DFT results

Gd2S3-type Sc2O3 (Pnma) by PBEsol -> unit-cell volume (20 atoms) 202.7 Å³